Calculated properties

formula & space group & functional & result & lab value \\
\hline
Ta4FePt & P4/mcc & r2SCAN & energy above hull 95 meV/atom; cohesive energy 7.27 eV/atom; states at Fermi level 0.82 per eV per atom; unenhanced Sommerfeld coefficient 11.58 mJ/(mol K²); density 16.24 g/cm³; formation energy with spin-orbit coupling -0.258 eV/atom & - \\
Zr$_2$Cu & I4/mcm & r2SCAN & energy above hull 18 meV/atom; cohesive energy 5.20 eV/atom; states at Fermi level 1.29 per eV per atom; unenhanced Sommerfeld coefficient 9.15 mJ/(mol K²); density 7.16 g/cm³ & - \\
α-NiS & P63/mmc & PBEsol+DMFT & electronic heat capacity coefficient γ 4.010 mJ/(mol K²) & Sommerfeld coefficient 7.12 mJ/(mol K²) (nickel arsenide structure, metallic phase stabilised by non-stoichiometry) \\
PON & I41/a & r2SCAN, quasi-harmonic to first order, at constant pressure, with the electrons' part, if any & heat capacity at constant pressure at 300 K by r2SCAN 41.7 J/(mol K) & - \\